Calculated properties

Crystal & Symmetry & Functional & Result \\
\hline
AlB₂P₂As & P3m1 & DFT (PBE) & unit cell volume 92.33 Å³; number of formula units Z 1 \\
Li₁₀SiP₂S₁₂ & P4₂mc & DFT (PBEsol) & unit-cell volume 930.0 Å³; number of atoms in the cell 50 \\